Computed values

r2SCAN+rVV10 with HSE06 band edges run on PrCd(100) on a t-ZrO2(100) substrate (remark: this method failed a lab check: a barrier's change between two metals on one substrate; 4f levels left out) finished: Schottky barrier height for electrons = 0.89 eV, Schottky barrier height for holes = 4.80 eV
r2SCAN with hybrid band edges run on Al0.8Ta0.2O1.46N0.16/GaN interface (remark: a learned potential made the glass; this method failed a lab check: barrier for electrons) finished: band offset CBM(insulator) − CBM(semiconductor) = 2.193 eV
r2SCAN+rVV10 with HSE06 band edges run on SrHg(110) on a BaHfN2(001) substrate (remark: this method failed a lab check: a barrier's change between two metals on one substrate) finished: Schottky barrier height for electrons = 0.676 eV, Schottky barrier height for holes = 1.47 eV
r2SCAN+rVV10 with HSE06 band edges run on CoSi2(110) on a LiB3O5(100) substrate (remark: this method failed a lab check: a barrier's change between two metals on one substrate) finished: Schottky barrier height for electrons = 2.08 eV, Schottky barrier height for holes = 6.34 eV
r2SCAN+rVV10 with HSE06 band edges run on HfN(100) on a TiO2(100) [P4_2/mnm] substrate (remark: this method failed a lab check: a barrier's change between two metals on one substrate) finished: Schottky barrier height for electrons = 0.474 eV, Schottky barrier height for holes = 2.90 eV
r2SCAN+rVV10 with HSE06 band edges run on NiSi2(111)/monolayer ZrS2 junction (remark: this method failed a lab check: a barrier's change between two contacts, against spectra) finished: Schottky barrier height for electrons = 0.433 eV, Schottky barrier height for holes = 1.553 eV
r2SCAN with HSE06 band edges run on ScAs contact on Ge(001) (remark: this method failed its lab check) finished: Schottky barrier height for electrons = 0.40 eV, Schottky barrier height for holes = 0.25 eV
r2SCAN+rVV10 with HSE06 band edges run on Cu2GeTe3(010) on a GaSb(110) substrate (remark: this method failed a lab check: a barrier's change between two metals on one substrate) finished: Schottky barrier height for electrons = 0.77 eV, Schottky barrier height for holes = -0.15 eV
r2SCAN with HSE06 band edges run on Ru contact on Ge(001) finished: Schottky barrier height for electrons = 0.601 eV, Schottky barrier height for holes = 0.0516 eV [experiment: Ru on Ge: Schottky barrier for electrons 0.38 eV (300 K, n-type)]
r2SCAN with HSE06 band edges run on NbIr contact on SiGe(110) (remark: this method failed its lab check) finished: Schottky barrier height for electrons = 0.71 eV, Schottky barrier height for holes = 0.33 eV
r2SCAN+rVV10 with HSE06 band edges run on YNi2(100) on a Na2HgO2(001) substrate (remark: this method failed a lab check: a barrier's change between two metals on one substrate) finished: Schottky barrier height for electrons = 0.14 eV, Schottky barrier height for holes = 2.65 eV
r2SCAN with HSE06 band edges run on TaS2 contact on GaN(0001) (remark: this method failed its lab check) finished: Schottky barrier height for electrons = -0.17 eV, Schottky barrier height for holes = 3.32 eV
r2SCAN+rVV10 with HSE06 band edges run on Ir(111) on HfSiO4(100) (zircon structure) finished: Schottky barrier height for electrons = 3.14 eV
r2SCAN+rVV10 with HSE06 band edges run on Ru(10-10) on a cubic SrZrO3(100) substrate (remark: this method failed a lab check: a barrier's change between two metals on one substrate) finished: Schottky barrier height for electrons = 2.14 eV, Schottky barrier height for holes = 2.71 eV
r2SCAN with HSE06 band edges run on Ag3Sn on 6H-SiC(000-1) (remark: this method failed its lab check) finished: Schottky barrier height for electrons = 2.52 eV, Schottky barrier height for holes = 0.39 eV
r2SCAN+rVV10 with HSE06 band edges run on I4/m Ti4O5(101) on Ia-3 Mg3P2(110) (remark: this method failed a lab check: a barrier's change between two metals on one substrate) finished: Schottky barrier height for electrons = 0.297 eV, Schottky barrier height for holes = 1.93 eV
r2SCAN+rVV10 with HSE06 band edges run on Au(001)/Sr2TiO4(001) (K2NiF4 type) interface finished: Schottky barrier height for electrons = 1.66 eV
r2SCAN+rVV10 with HSE06 band edges run on Immm V3B4(001) on P-42m AgIn5Se8(001) (remark: this method failed a lab check: a barrier's change between two metals on one substrate) finished: Schottky barrier height for electrons = 0.57 eV, Schottky barrier height for holes = 0.61 eV
r2SCAN+rVV10 with HSE06 band edges run on TaIr3(100) on a ZnAl2Se4(100) substrate (remark: this method failed a lab check: a barrier's change between two metals on one substrate) finished: Schottky barrier height for electrons = 2.01 eV, Schottky barrier height for holes = 1.22 eV
r2SCAN with HSE06 band edges run on Fe on F-terminated diamond(111) (remark: this method failed its lab check) finished: Schottky barrier height for electrons = 0.25 eV, Schottky barrier height for holes = 5.04 eV
r2SCAN with HSE06 band edges run on Sc on α-Ga2O3(0001) (remark: this method failed its lab check) finished: Schottky barrier height for electrons = 0.24 eV, Schottky barrier height for holes = 4.38 eV
r2SCAN with HSE06 band edges run on IrSn2 contact on Ge(111) (remark: this method failed its lab check) finished: Schottky barrier height for electrons = 0.60 eV, Schottky barrier height for holes = 0.05 eV
r2SCAN with hybrid band edges run on HfO2/GaN interface (remark: a learned potential made the glass; this method failed a lab check: barrier for electrons) finished: band offset CBM(insulator) − CBM(semiconductor) = 2.06 eV [experiment: the interface of HfO2 with GaN: conduction band offset 0.5 eV (in size)]
r2SCAN with HSE06 band edges run on V3Si contact on InAlP2(001) (remark: this method failed a lab check: a barrier's change between two contacts on one III–V crystal; this method failed a lab check: a barrier's change between two nitrides or other such compounds on Si or Ge) finished: Schottky barrier height for electrons = 0.98 eV, Schottky barrier height for holes = 1.25 eV
r2SCAN+rVV10 with HSE06 band edges run on Ir2P(110) on an AlN(11-20) substrate (remark: this method failed a lab check: a barrier's change between two metals on one substrate) finished: Schottky barrier height for electrons = 3.03 eV, Schottky barrier height for holes = 2.61 eV
r2SCAN+rVV10 with HSE06 band edges run on RuAl(110) on a BeTe(110) substrate (remark: this method failed a lab check: a barrier's change between two metals on one substrate) finished: Schottky barrier height for electrons = 1.27 eV, Schottky barrier height for holes = 1.11 eV
r2SCAN+rVV10 with HSE06 band edges run on Al(110) on an InSe(0001) [P-6m2] substrate (remark: this method failed a lab check: a barrier's change between two metals on one substrate) finished: Schottky barrier height for electrons = -0.257 eV, Schottky barrier height for holes = 1.36 eV
r2SCAN+rVV10 with HSE06 band edges run on VN(100) on a BiInO3(010) substrate, lattice match 3 (remark: this method failed a lab check: a barrier's change between two metals on one substrate) finished: Schottky barrier height for electrons = 1.54 eV, Schottky barrier height for holes = 2.30 eV
r2SCAN+rVV10 with HSE06 band edges run on ZrTe3(10-1) on a hexagonal MoTe2(0001) substrate (remark: this method failed a lab check: a barrier's change between two metals on one substrate) finished: Schottky barrier height for electrons = 0.534 eV, Schottky barrier height for holes = 0.675 eV
r2SCAN with HSE06 band edges run on Y5Si3 on Si(001), with segregated Pt (remark: this method failed its lab check) finished: Schottky barrier height for electrons = 0.18 eV, Schottky barrier height for holes = 0.94 eV
r2SCAN with HSE06 band edges run on LaSi on Ge(110) finished: Schottky barrier height for electrons = 0.594 eV, Schottky barrier height for holes = 0.0588 eV
r2SCAN with HSE06 band edges run on TiNi contact on Ga2AsSb(001) (remark: this method failed its lab check) finished: Schottky barrier height for electrons = 0.13 eV, Schottky barrier height for holes = 0.28 eV